{"formula": "yttrium ruthenium gallium boride (YRu2Ga2B)", "sg": "No. 123", "xc": "r²SCAN", "elastic shear modulus [GPa]": 98.7, "tensile modulus [GPa]": 246, "Poisson's ratio": 0.25, "calculated density [g/cm^3]": 7.84, "B [GPa]": 161, "universal elastic anisotropy (A_U)": 0.60}
{"formula": "potassium thallium hafnium telluride (KTlHfTe3)", "sg": "No. 11", "xc": "r2SCAN+rVV10", "main component V_zz of the EFG tensor at Hf [×10²¹ V/m²]": -6.13, "asymmetry parameter of the electric field gradient at Hf": 0.08, "magnitude of e²qQ/h at the Hf site [MHz]": 499, "highest nuclear quadrupole resonance frequency of hafnium [MHz]": 107}
{"formula": "strontium lanthanum selenide (SrLa2Se3)", "sg": "No. 71", "xc": "r2SCAN+rVV10", "shortest La–Se distance [Å]": 3.05, "shortest Sr–Se distance [Å]": 3.06}
{"formula": "AlB2-type ScB2", "sg": "P6/mmm", "experiment": "a = 3.147, c = 3.516 Å (AlB2 type, 298 K)", "xc": "r2SCAN+D3", "unit cell dimension a [Å]": 3.130, "cell parameter along the c axis [Å]": 3.508}